Formula; Symmetry; System; Functional; E_surf [J/m²]
CdGa2HfO6; P-3m1; (11-20) surface, 3.4 Å film; HSE06; 0.5
Na3ScF6; P21/c; (10-1) surface, ending in F over F; r²SCAN; 0.5